Rh1 Ta1 Zn2 in Cmm2 by HSE06 → cell volume 120.3 Å³, number of formula units Z 2
Sr6MgIn5 in Immm by r2SCAN → cell volume 810.2 Å³, number of formula units Z 2
Al6 Fe5 in I4/mmm by r2SCAN → cell volume (Z = 2) 271.0 Å³, volume per atom 12.32 Å³
Ge1 Hf1 N1 Zr1 in R3m by PET-MAD-S 1.6 (machine-learned potential) → cell volume (hexagonal axes, Z = 3) 186.8 Å³